Simulation summary

formula  symmetry  functional  result
C14 Laves phase TiFe2  P63/mmc  EAM (force field)  cell volume 159.2 Å³; number of formula units Z 4
Xe  Pm-3n, no. 223  r2SCAN+D3(BJ)  cell volume 523.2 Å³; number of atoms in the cell 8; volume per atom 65.40 Å³
Ba3Mo2O7  I4/mmm  r2SCANh  cell volume 355.0 Å³; number of atoms in the cell 24; volume per atom 14.79 Å³
CdHgTe<sub>2</sub>  Pmn2<sub>1</sub>, no. 31  Stillinger-Weber (force field)  cell volume 292.6 Å³; number of atoms in the cell 8; volume per atom 36.58 Å³
PdPtTe<sub>2</sub>O<sub>6</sub>  P-1, no. 2  DFT-LDA  cell volume (Z = 1) 143.1 Å³; volume per atom 14.31 Å³
Ba2GaAl3S8  Pm  r2SCAN meta-GGA  cell volume 361.8 Å³; number of formula units Z 1
PbLaPSe  R3m, no. 160  r2SCAN meta-GGA  cell volume (hexagonal axes, 12 atoms) 349.9 Å³; volume per atom 29.16 Å³
MoMnSb  F-43m, no. 216  r2SCAN meta-GGA  cell volume (Z = 4) 204.2 Å³
CdZn5S3Te3  P3m1  DFT (PBEsol)  cell volume (12 atoms) 291.7 Å³
PdCu2Ag  P4/mmm  DFT-LDA  cell volume 52.23 Å³; number of formula units Z 1
MoO(PO4)  Cc  r2SCAN+U  cell volume (28 atoms) 346.9 Å³; volume per atom 12.39 Å³
Sn2Pb5Si  R3m  PW91  cell volume (hexagonal axes, Z = 3) 944.7 Å³
TaV2O6  P42/mnm  r2SCAN+U  cell volume 191.2 Å³; number of formula units Z 2
MoN  P-6m2, no. 187  r2SCAN meta-GGA  cell volume (20 atoms) 201.0 Å³
TaMo3Rh2Co2  Fmm2  HSE06 hybrid DFT  cell volume 439.1 Å³; number of formula units Z 4
Mo<sub>3</sub>CP<sub>2</sub>  R32, no. 155  MACE-MPA-0 (machine-learned potential)  cell volume (hexagonal axes, 18 atoms) 230.6 Å³
Zn<sub>2</sub>AgAl  F-43m, no. 216  rev-vdW-DF2  cell volume 260.8 Å³; number of atoms in the cell 16
Hf<sub>4</sub>GaAlN<sub>2</sub>  P-6m2, no. 187  PET-MAD-S 1.6 (machine-learned potential)  cell volume 124.7 Å³; number of formula units Z 1; volume per atom 15.58 Å³
TiTaAlC  P-3m1, no. 164  PET-OMat-S (machine-learned potential)  cell volume 114.3 Å³; number of formula units Z 2
Nb<sub>3</sub>CrN<sub>4</sub>  Imm2, no. 44  DFT (PBEsol)  cell volume (Z = 2) 160.3 Å³
Sn2O  P-3m1  PET-MAD-S 1.6 (machine-learned potential)  cell volume (Z = 1) 61.20 Å³; volume per atom 20.40 Å³
CdHg<sub>2</sub>S<sub>3</sub>  C222, no. 21  DFT (PBEsol)  cell volume (24 atoms) 613.4 Å³
Li<sub>2</sub>Si  R-3m, no. 166  r2SCAN meta-GGA  cell volume (hexagonal axes, 18 atoms) 301.9 Å³
Ba<sub>2</sub>CaWN<sub>4</sub>  Pbca, no. 61  r2SCAN meta-GGA  cell volume (Z = 8) 1242 Å³